Calculated properties

Calculations on CsYbCl₃ (Pm-3m) with r²SCAN+rVV10 yield a mean atomic volume of 30.8 A^3/atom.